DFT results

Ac3MnN8Re2 (P-3m1, No. 164)
functional: DFT-r2SCAN
Re 5d orbital occupancy per atom: 4.3
EF-referenced center of mass of the occupied Re 5d partial DOS: -6.53 eV
N 2p orbital occupancy per atom: 3.9
EF-referenced center of mass of the occupied N 2p partial DOS: -4.83 eV

double perovskite tricalcium tungstate, vacancy-mediated Ca self-diffusion, ion charge: 2, path: the easiest that leads in all three directions
functional: r²SCAN on a learned potential's paths
3D migration barrier: 1.16 eV

witherite (BaCO3) (Pnma)
functional: PET-OMat (a learned potential that was trained on PBE), at its own relaxed structure and not DFT's
formation enthalpy: -2.27 eV/atom
observed: formation enthalpy = -291.3 kcal/mol, or -2.526 eV/atom (witherite, single crystal, 298 K)

FeGeTi (P-62m, No. 189)
functional: DFT-r2SCAN
plasma frequency ωp: 2.10 eV
vF,rms: 2.13 ×10⁵ m/s
ρλ: 25.6 ×10⁻¹⁶ Ω m²
ωp,min: 1.71 eV
max. plasma freq.: 2.71 eV
resistivity scaling figure of merit ρλ for the best axis: 16.6 ×10⁻¹⁶ Ω m²

CoIn4 (Pm-3m)
functional: DFT-r2SCAN
atomic volume: 24.3 Å^3/atom

P-3m1 MgBr2(0001) on Fd-3m Si(111), fit 2
functional: r²SCAN+rVV10 with HSE06 band edges
valence-band edge of MgBr2 above that of Si: -2.80 eV
conduction-band edge of MgBr2 above that of Si: 1.55 eV

tetragonal N3Nb4, neutral V_{Nb}, 4e site (0, 0, 0.26), under Nb-rich conditions
functional: DFT-r2SCAN
defect formation energy (no ionic relaxation): 2.22 eV
net magnetic moment change Δμ: 0.0 Bohr magnetons

Ag2F7Rb2 (P-1, No. 2)
functional: DFT-HSE06
largest sphere-integrated Ag moment magnitude: 0.29 Bohr magnetons
largest sphere-integrated F moment magnitude: 0.10 Bohr magnetons

Al2Sn2Sr3 (Immm, No. 71)
functional: PBEsol + SOC
dimensionless electron–phonon coupling (EPC) strength λ: 0.28
share of the total EPC constant due to the three lowest-frequency phonon branches: 14 %
critical temperature for superconductivity: 0.00 K
Tc (anisotropic): 0.00 K
renormalized Sommerfeld coefficient γ0(1 + λep): 6.2 mJ/(K² mol of formula units)
DOS at EF summed over both spin channels: 0.29 per eV per atom

CoIn3Sc4 (P4/mmm, No. 123)
functional: DFT-r2SCAN
reflectivity (450 nm): 51 %
reflectivity (550 nm): 49 %
reflectivity (633 nm): 47 %
reflectivity (650 nm): 48 %

AgAuTi (I4mm, No. 107)
functional: DFT-r2SCAN
formation enthalpy: -0.24 eV/atom

AsAuO3 (C2/m, No. 12), at 300 kelvin
functional: DFT-r2SCAN
ω at 50% κph accumulation (100 nm grains): 104 cm-1
ω at 90% κph accumulation (100 nm grains): 281 cm-1

Ti4CN (P21/c)
functional: DFT-r2SCAN
density of states at the Fermi level: 0.53 per eV per atom

(10-10) Cd2HgO3 surface (R-3m, No. 166), slab thickness = 5.9 Å
functional: DFT-r2SCAN
surface ionization potential: 5.17 eV

Be17Zr2 (R-3m, No. 166), conduction electrons
functional: r²SCAN + SOC
remark: The undoped crystal's own electrons and holes change the coefficient by 10 μV/K or more up to 10²¹ per cm³ at 300 K, up to 10²¹ at 600 K and up to 10²¹ at 900 K, and the second set's often at heavier doping and lower temperature too. Those values, of which some even have their sign reversed, hang on the overlap, and on giving electrons and holes the same relaxation time
maximum PF/τ at 300 K: 0.039 ×10¹⁰ W/(m K² s)

BeMgS2 (I-42d, No. 122)
functional: DFT-r2SCAN
bulk modulus B0: 76 GPa

Ga3Pd4SnSr2 (P-4m2, No. 115)
functional: DFT-r2SCAN
Pd 4d orbital occupancy per atom: 9.4
EF-referenced center of mass of the occupied Pd 4d partial DOS: -3.32 eV
Ga 4s orbital occupancy per atom: 1.4
EF-referenced center of mass of the occupied Ga 4s partial DOS: -6.37 eV
Ga 4p orbital occupancy per atom: 2.3
EF-referenced center of mass of the occupied Ga 4p partial DOS: -2.65 eV

B2Ba2O6V (C2/m, No. 12)
functional: r²SCAN+U
distance to the convex hull: 0.0 meV atom⁻¹
D_calc: 5.24 g/cm3

C7H10N2 (P21/c, No. 14), V_{C}, defect on 4e at 0.24, 0.66, 0.52, at the chemical potentials of the phases the host would decompose to
functional: r²SCAN+rVV10 with HSE06 band edges
remark: further charges may be stable; From another starting structure this defect rearranged the whole cell, so a lower form exists, its energies are upper limits, and its levels may be wrong
E_form at the VBM (q = +1): 0.35 eV
E_form at the VBM (q = 0): 0.70 eV

GeSi7 (R-3m, No. 166), under biaxial strain of +0.8% in the (0001) plane
functional: DFT-PBEsol
calculated bandgap: 0.00 eV

Mo(Se1−xOx)2 (x = 0.0715) (R3m, No. 160), substitutionally disordered alloy
functional: DFT-HSE06
calculated fundamental gap including spin–orbit effects: 1.45 eV
calculated Eg (direct): 1.94 eV
calculated band gap bowing parameter: 0.29 eV

F6Ge2Zn (C2/c, No. 15), p-type transport
functional: r²SCAN + SOC
maximum PF/τ at 300 K: 6.6 ×10¹⁰ W/(m K² s)
maximum PF/τ at 600 K: 14 ×10¹⁰ W/(m K² s)
maximum PF/τ at 900 K: 19 ×10¹⁰ W/(m K² s)

CuO8P2Pb2 (C2/m, No. 12)
functional: r²SCAN shifted to the HSE06 gap
direct optical absorption onset E_onset at 1 μm⁻¹: 4.07 eV
calculated offset of the absorption onset above the band gap: 0.05 eV
direct optical absorption onset E_onset at 10 μm⁻¹: 4.07 eV
direct contribution to the absorption coefficient at 589 nm: 0.00 per μm
ideal solar conversion efficiency of a 0.5 micron thick PV cell without phonon-assisted absorption: 0.0 %

Mg3Ni2Y2 (C2/m, No. 12)
functional: DFT-r2SCAN
N_4d(EF) of Y in states/(eV·Y atom): 0.94
N_3d(EF) of Ni in states/(eV·Ni atom): 0.42

Ba3Pt8Zn (R3m)
functional: DFT-r2SCAN
ε2^inter(0.5 eV): 40
ε2^inter(0.75 eV): 30
ε2^inter(1 eV): 20
ε2^inter(1.25 eV): 16
ε2^inter(1.5 eV): 21
ε2^inter(2 eV): 25

Mg4B2S6O25 (P-3)
functional: r²SCAN shifted to the HSE06 gap
long-wavelength refractive index: 1.58
clamped-ion dielectric permittivity ε(∞): 2.50
optical constant n at 589 nm: 1.59
static electronic birefringence: 0.017
refractive-index anisotropy at 589 nm: 0.017
reciprocal dispersive power: 92

AgGaSSe (Cc, No. 9), conduction electrons
functional: HSE06 + SOC
thermopower at 300 K for a doping level of 1e+18 cm⁻³: -258 uV/K
thermopower at 300 K for a doping level of 1e+19 cm⁻³: -96 uV/K
thermopower at 300 K for a doping level of 1e+20 cm⁻³: -26 uV/K

AsHfLaO6 (P2/c, No. 13)
functional: r²SCAN+rVV10
formation enthalpy: -3.04 eV/atom

Ca2BiVO6 (Cmc21)
functional: DFT-HSE06
calculated bandgap: 4.21 eV

β-(InxGa1−x)2O3 (x = 0.125)/β-Al0.25In0.5Ga1.25O3 heterojunction, strained to β-Al0.25In0.5Ga1.25O3 (−201)
functional: a dielectric-dependent hybrid + SOC
remark: this method failed a lab check: barrier for holes
valence-band edge of β-In0.25Ga1.75O3 above that of β-Al0.25In0.5Ga1.25O3: -0.188 eV

La2O5Sc2 (Imma, No. 74)
functional: DFT-r2SCAN
absorptance averaged over the solar spectrum in the opaque limit: 80 %
luminous transmittance of a 10 nm thick film: 74 %
width of the hyperbolic frequency range: 0.00 eV
⟨ε2^inter⟩ (800–2500 nm): 4.2

CoCu2Ni2 (P-3m1, No. 164)
functional: DFT-r2SCAN
formation enthalpy: 0.03 eV/atom